DFT results

* SrAg5(10-10)/Sr3P4(010): r2SCAN+rVV10 shortest distance across 2.51 Å, interface dipole 1.43 eV
* Mg2ZnSe2S (Cmc21), Se vacancy: hybrid DFT (HSE06) transition level above valence band (+2/0) 2.02 eV, transition level below conduction band (+2/0) 1.51 eV, transition level above valence band (0/-1) 3.53 eV, transition level below conduction band (0/-1) 0.01 eV
* orthorhombic BaMgSn (Pnma): DFT (r2SCAN) quadrupole coupling size (Mg) 1.77 MHz, highest NQR line (Mg) 0.529 MHz, field gradient Vzz (Sn) 6.41 ×10²¹ V/m², field gradient's asymmetry (Sn) 0.90
* cubic Sr2PtZrO6 (Fm-3m): DFT (r2SCAN) formation energy -2.7 eV per atom
* monoclinic K2Ga2Se3 (C2/m): r2SCAN+rVV10 energy above hull 0.0 meV/atom, cohesive energy 3.37 eV/atom, density 3.92 g/cm³
* Ba2Mg2Sb3 (C2/m), electrons: r2SCAN + SOC (remark: The undoped crystal's own electrons and holes change the coefficient by 10 μV/K or more up to 10¹⁹ per cm³ at 600 K and up to 10¹⁹ at 900 K, and the second set's often at heavier doping and lower temperature too. Those values, of which some even have their sign reversed, hang on the gap, and on giving electrons and holes the same relaxation time. r2SCAN usually makes a gap too narrow. HSE06 gives these bands a gap of 0.68 eV) highest power factor over relaxation time (300 K) 6.9 ×10¹⁰ W/(m K² s), highest power factor over relaxation time (600 K) 11 ×10¹⁰ W/(m K² s), highest power factor over relaxation time (900 K) 13 ×10¹⁰ W/(m K² s)
* InGaO3 II, at T = 600 K: DFT (r2SCAN) cubic forces at classical thermal displacements percent of harmonic 23, four phonon percent of heat carrying phonons scattering 7, tunnelling percent of conductivity 5
* tetragonal BaPt2In2 (I4/mmm): DFT (r2SCAN) resistivity times mean free path, ρλ (along c) 19.36 10⁻¹⁶ Ω m²
* SrLa2Ta2N6 (I4/mmm), at 300 K: DFT (r2SCAN) median speed (heat carriers along the worst direction) 1.9 km/s, median lifetime (heat carriers along the worst direction) 13 ps
* monoclinic Ba2TeSe4 (P21/m): r2SCAN+rVV10 mean Bader basin volume (Ba) 27.5 Å³, mean Bader basin volume (Te) 27.4 Å³, mean Bader basin volume (Se) 35.2 Å³
* RbCr(C2O4)2·2H2O (C2/m): hybrid DFT (HSE06) sizes of the largest moments within atomic spheres (Cr) 2.46 μB
* tetragonal SrCo2Ge2 (I4/mmm): DFT (r2SCAN) states at the Fermi level per eV per atom of its element (Sr 4d) 0.16, states at the Fermi level per eV per atom of its element (Co 3d) 0.38, states at the Fermi level per eV per atom of its element (Ge 4s) 0.031, states at the Fermi level per eV per atom of its element (Ge 4p) 0.18
* orthorhombic ZrMoN2 (Pnma), double counting: following, bands: r2scan, kelvin: 600: r2SCAN+DMFT at 600 K magnetic ions' share of the states at the poorer edge of the gap by DMFT, taken as 0 if there is no gap or a wide band sets it 0.00 %
* rhombohedral Hf3Co4Al (R-3m): DFT (PBEsol) net magnetic moment 0.3 μB per atom
* rhombohedral GaAl3BP5 (R3m): DFT (PBEsol) computed smallest direct gap 0.968 eV
* tetragonal Pd5SnTe (P4/mmm): DFT (r2SCAN) resistivity times mean free path along worst axis 12.5 ×10⁻¹⁶ Ω m²
* BaNb2V2O11 (R-3m): r2SCAN shifted to the HSE06 gap refractive index at long wavelengths 2.08, electronic permittivity 4.31, refractive index at 589 nm 2.16, birefringence at long wavelengths 0.005, birefringence at 589 nm 0.006, Abbe number 19
* rhombohedral CeSc3Ru3 (R3m), Mössbauer hyperfine parameters of 99Ru: DFT (r2SCAN) isomer shift against Ru metal (Ru) -0.04 mm/s, quadrupole coupling (Ru) 1.16 mm/s, field gradient Vzz (Ru) 15.0 ×10²¹ V/m², field gradient's asymmetry (Ru) 0.17
* orthorhombic potassium metatitanate (Imm2): TM formation energy -2.4 eV per atom [expt.: K2TiO3 (Cmcm): formation enthalpy -1610 kJ/mol]
* rhombohedral RbLiB2Cl8 (R-3): DFT (r2SCAN) mean electron effective mass 1.80 electron masses
* orthorhombic CaY2CrFe2C6 (Amm2), double counting: fixed, bands: r2scan, kelvin: 600: r2SCAN+DMFT at 600 K with a fixed double counting, paramagnetic paramagnet's gap by DMFT 0.0 eV, paramagnet's largest lasting local moment along one axis by DMFT 1.00 μB, largest instantaneous local moment along one axis by DMFT 2.17 μB
* rhombohedral Zr2PdN (R3m): DFT (PBEsol) volume 15 Å³ per atom
* 2H-molybdenum disulphide, N-vacancy pair (N_S–V_Mo): hybrid DFT (HSE06) (remark: N_S–v_Mo(-1) can rearrange into a lower defect; N_S–v_Mo can rearrange into a lower defect) binding energy (positive if they attract) (N_S(0) + v_Mo(-1) → N_S–v_Mo(-1)) 0.53 eV
* RuSb2(010)/AlInP2(100) [zincblende (110)], coincidence cell 3: r2SCAN+rVV10 work of separation 1.48 J/m², shortest distance across 2.49 Å, interface dipole -0.283 eV